Simulation summary

r2SCAN+rVV10 with HSE06 band edges run on Ba2MgAs2 (space group Cmc21), Ba vacancy, site 4a at 0 0.04 0 finished: charge-state transition level (-1/-2) referenced to the VBM = 0.24 eV, charge-state transition level (-1/-2) under the CBM = 1.22 eV
HSE run on BaSi6N8 (space group Imm2), N vacancy, site 4c at 0.22 0 0.54 finished: charge-state transition level (-1/-2) referenced to the VBM = 4.27 eV, charge-state transition level (-1/-2) under the CBM = 0.25 eV
r2SCAN with HSE06 band edges run on Er1 F1 Mo1 O4 (space group P2_1/c), antisite oxygen on the fluorine sublattice (O_{F}) (remark: 4f levels left out) finished: charge-state transition level (+3/+2) referenced to the VBM = 0.39 eV, charge-state transition level (+3/+2) under the CBM = 4.85 eV, charge-state transition level (+2/+1) referenced to the VBM = 1.17 eV, charge-state transition level (+2/+1) under the CBM = 4.07 eV, charge-state transition level (+1/0) referenced to the VBM = 1.59 eV, charge-state transition level (+1/0) under the CBM = 3.65 eV
HSE run on Al2 Ga1 Sb3 (space group Cc), antisite antimony on the gallium sublattice (Sb_{Ga}) (remark: further charges may be stable) finished: charge-state transition level (+2/+1) referenced to the VBM = 0.54 eV, charge-state transition level (+2/+1) under the CBM = 1.05 eV, charge-state transition level (+1/0) referenced to the VBM = 0.87 eV, charge-state transition level (+1/0) under the CBM = 0.71 eV
HSE run on ordered Hg0.25Cd0.75Se (space group P-43m), lanthanum at the mercury position (La_{Hg}) (remark: further charges may be stable) finished: charge-state transition level (+1/0) referenced to the VBM = 1.07 eV, charge-state transition level (+1/0) under the CBM = 0.00 eV
HSE run on Mg2 Sb2 Sr1 (space group P-3m1), lithium at the magnesium position (Li_{Mg}) finished: charge-state transition level (0/-1) referenced to the VBM = 0.04 eV, charge-state transition level (0/-1) under the CBM = 1.47 eV
DD-RSH-CAM run on Al2 Be1 N4 Si1 (space group I-42m), missing beryllium atom (v_{Be}) finished: charge-state transition level (-1/-2) referenced to the VBM = 2.90 eV, charge-state transition level (-1/-2) under the CBM = 2.77 eV
r2SCAN with HSE06 band edges run on germanium disulfide (space group I-42d), chlorine at the sulfur position (Cl_{S}) finished: charge-state transition level (+1/0) referenced to the VBM = 2.10 eV, charge-state transition level (+1/0) under the CBM = 1.60 eV, charge-state transition level (0/-1) referenced to the VBM = 2.18 eV, charge-state transition level (0/-1) under the CBM = 1.52 eV
r2SCAN+rVV10 with HSE06 band edges run on SrPTe3 (space group P21/c), Sr vacancy (remark: further charges may be stable) finished: charge-state transition level (0/-1) referenced to the VBM = 0.66 eV, charge-state transition level (0/-1) under the CBM = 1.19 eV, charge-state transition level (-1/-2) referenced to the VBM = 0.69 eV, charge-state transition level (-1/-2) under the CBM = 1.16 eV
r2SCAN+rVV10 with HSE06 band edges run on Tl2GeSe3 (space group P-1), Pb on Tl's site, site 2i at 0.25 0.18 0.89 finished: charge-state transition level (+1/-1) referenced to the VBM = 1.18 eV, charge-state transition level (+1/-1) under the CBM = 0.42 eV
HSE run on copper zinc silicon sulfide (space group Pc), aluminum at the zinc position (Al_{Zn}) finished: charge-state transition level (+1/-1) referenced to the VBM = 2.47 eV, charge-state transition level (+1/-1) under the CBM = 0.58 eV
DD-RSH-CAM run on potassium metaphosphate (space group P2_1/c), fluorine at the oxygen position (F_{O}), 4e site (0.27, 0.55, 0.03) finished: charge-state transition level (+1/-1) referenced to the VBM = 6.80 eV, charge-state transition level (+1/-1) under the CBM = 3.58 eV
r2SCAN+rVV10 with HSE06 band edges run on Ag1 Ga1 Se1 Te1 (space group Cc), nitrogen at the selenium position (N_{Se}) finished: charge-state transition level (0/-1) referenced to the VBM = 0.03 eV, charge-state transition level (0/-1) under the CBM = 1.26 eV
r2SCAN with HSE06 band edges run on trirutile zinc tantalate, aluminum at the zinc position (Al_{Zn}) finished: charge-state transition level (+1/0) referenced to the VBM = 3.84 eV, charge-state transition level (+1/0) under the CBM = 0.63 eV
DD-RSH-CAM run on Aurivillius-phase strontium bismuth tantalate (space group Cmc2_1), lithium at the strontium position (Li_{Sr}) finished: charge-state transition level (+1/0) referenced to the VBM = 1.04 eV, charge-state transition level (+1/0) under the CBM = 3.51 eV, charge-state transition level (0/-1) referenced to the VBM = 1.24 eV, charge-state transition level (0/-1) under the CBM = 3.31 eV
r2SCAN with HSE06 band edges run on Ga1 Ni2 Sb1 Ti2 (space group I-42d), germanium at the antimony position (Ge_{Sb}) finished: charge-state transition level (0/-1) referenced to the VBM = 0.04 eV, charge-state transition level (0/-1) under the CBM = 0.67 eV